compound & symmetry & system & functional & remark & result \\
\hline
Mg14CoCrO16 & Pmmm & - & r²SCAN+U & - & absolute value of the nuclear quadrupole coupling constant of chromium 9.99 MHz; highest ν_NQR(Cr) 5.00 MHz \\
ordered In0.25Ga0.75N & Cm & T = 600 K & r2SCAN & - & lattice thermal conductivity along the a axis 29 W/(m K); LTC along the b-axis 40 W/(m K); c-axis phonon thermal conductivity kph 32 W/(m K) \\
CaAuBi & Cmc21 & Si substituting for Bi, 1 in 8 & optPBE-vdW & - & density of states within about 0.4 eV of the Fermi energy 0.171 states/eV per atom \\
Ba2SrIr & Immm & - & r²SCAN+rVV10 & - & bulk modulus B 15 GPa \\
ordered MoSe0.5S1.5 (0001) & P-6m2 & top layer S, then Mo, S, S, Mo, S and S, from the bulk band edges & r²SCAN+rVV10 & - & conduction band minimum below the vacuum level 4.6 eV \\
LaY3Hf4O14 & R-3m & -0.5% isotropic strain within the (0001) plane & PBEsol & - & electron band mass 0.65 mₑ \\
ZrTiCSe & P-6m2 & - & r2SCAN & - & CIELAB lightness L* 70; CIELAB a* 0.00; CIELAB b* (+ yellow, − blue) 12; CIELAB chroma 12 \\
Ni2Ge3O8 & C2/m & - & r²SCAN+U and HSE06 & - & strongest infrared line wavenumber 449 cm-1; IIR of the strongest band 2441 km/mol; IR intensity summed over all modes 8221 km/mol; highest polar LO phonon frequency 764 cm-1 \\
Sr2Mn3Sb2O2 & I4/mmm & at 600 K & r2SCAN & metallic, and in good metals electrons carry most of the heat; the lattice part leaves out scattering by electrons, so may be too high & lattice thermal conductivity along the a axis within a single 100 nm grain 1.6 W/(m K); grain-interior phonon thermal conductivity parallel to b at 100 nm grain size 1.6 W/(m K); κL along c in a single 100 nm grain 0.72 W/(m K) \\
Ti2MnSb3 & P63/mmc & - & r2SCAN & - & density ρ 6.51 g/cm³; energy relative to competing phases 2 meV/atom; E_coh per atom 3.84 eV atom⁻¹; density of states at the Fermi energy 0.38 per eV per atom \\
CaGd3Se4 & Cmmm & - & HSE06 & not the ground state & density of states within about 0.2 eV of the Fermi energy 0.343 states/eV per atom; degree of spin polarisation around EF 4.77 %; largest on-site spin moment 7.160 μB \\
Ba4SnSb4 & P42/nmc & - & r²SCAN+rVV10 & - & slope of Eg versus pressure -37.0 meV/GPa; computed band-gap deformation potential dE_g/d ln V 1.21 eV; computed slope of the minimum direct gap vs. ln(V/V0) 1.21 eV; bulk modulus −V(∂P/∂V) 32.8 GPa \\